| Formula | Symmetry | System | Functional | Result |
|---|---|---|---|---|
| Y5SbTe4 | I4/mmm | - | r2SCAN+rVV10 | average Bader volume of Y 17.4 Å3; average Bader volume of Sb 41.7 Å3; average Bader volume of Te 40.8 Å3 |
| MnRhB | Pnma | (112) facet | r²SCAN | surface formation energy 1.93 J m⁻² |